When CsY₂CuTe₂Se₂ [P3m1, trigonal] is calculated with r2SCAN+rVV10, the volume of the conventional unit cell is 241.4 Å³ and the number of formula units Z is 1.

We ran SevenNet-0 (machine-learned potential) on Mn₂IrPd [C2/m, monoclinic] (remark: doubtful: it relaxed to a cell whose proportions differ from the given one's by over 8%) and found that its volume of the conventional unit cell is 107.1 Å³ and its number of formula units Z is 2.

We ran MACE-MPA-0 (machine-learned potential) on V3AgZn8 [P4/mmm] and found that its volume of the conventional unit cell (12 atoms) is 174.2 Å³.

We ran r²SCAN on LiBaSr6Zn2Ti2N9 [P4/nmm] and found that its volume of the conventional unit cell is 739.2 Å³ and its number of atoms in the cell is 42.

When Rb2CuTaTe4 [Fddd] is calculated with r2SCAN+rVV10, the volume of the conventional unit cell is 2318 Å³, the number of atoms in the cell is 64 and the volume per atom is 36.22 Å³.

We ran r²SCAN on Sc2ZrO [P63/mmc] and found that its volume of the conventional unit cell (Z = 2) is 139.9 Å³.

We ran PBEsol on Cs₂AuBr [Cmcm, orthorhombic] and found that its volume of the conventional unit cell (Z = 4) is 683.7 Å³ and its volume per atom is 42.73 Å³.

When GdMg₆Pt₃ [P6₃/m, hexagonal] is calculated with r²SCAN, the volume of the conventional unit cell (20 atoms) is 406.4 Å³ and the volume per atom is 20.32 Å³.

We ran r2SCAN+rVV10 on RbP2N3Se [P21] and found that its volume of the conventional unit cell is 239.3 Å³ and its number of atoms in the cell is 14.

We ran BLYP on MgTiN₂ [R-3m, rhombohedral] and found that its volume of the conventional unit cell (hexagonal axes) is 122.1 Å³ and its number of atoms in the cell is 12.

We ran PBEsol on ordered Mg₀.₂₅Hg₀.₅Zn₀.₂₅Te₀.₂₅S₀.₇₅ [Cm, monoclinic] and found that its volume of the conventional unit cell is 400.9 Å³ and its number of atoms in the cell is 16.

We ran TPSS on LaGa₂ [I4₁/amd, tetragonal] and found that its volume of the conventional unit cell is 281.8 Å³ and its number of formula units Z is 4.

We ran r²SCAN on Cs₂AgCuTe₂ [P-6m2, hexagonal] and found that its volume of the conventional unit cell is 216.2 Å³ and its number of formula units Z is 1.

When ScInO₃ [R-3, rhombohedral] is calculated with HSE06, the volume of the conventional unit cell (hexagonal axes) is 364.5 Å³ and the number of formula units Z is 6.

We ran PET-OMAD-S (machine-learned potential) on Pd₄Ag₂Au [C2, monoclinic] and found that its volume of the conventional unit cell (28 atoms) is 431.7 Å³.

We ran rev-vdW-DF2 on MnNbS₄ [Amm2, orthorhombic] and found that its volume of the conventional unit cell (Z = 2) is 216.3 Å³.